DFT results

Crystal & Symmetry & System & Functional & Gd Mössbauer isomer shift with respect to a source in SmPd₃ [mm/s] & Gd quadrupole coupling constant [mm/s] & Electric field gradient Vzz at Gd [×10²¹ V/m²] & η of the EFG at Gd \\
\hline
rhombohedral GdSiTe₃ & R3̄ & recoil-free γ-ray resonance absorption by gadolinium-155 & r2SCAN+rVV10 & 0.48 & -1.36 & -3.09 & 0.01 \\
tetragonal Bi₂GdO₄Br & P4/mmm & recoil-free γ-ray resonance absorption by gadolinium-155 & r²SCAN & 0.53 & -2.77 & -6.28 & 0.00 \\
GdAgSe2 & I41md & 155Gd Mössbauer spectrum & r2SCAN+rVV10 & 0.52 & -0.82 & -1.86 & 0.68 \\
orthorhombic In₂Ni₄GdLa & Pmm2 & recoil-free γ-ray resonance absorption by gadolinium-155 & r²SCAN & 0.26 & 2.44 & 5.54 & 0.19 \\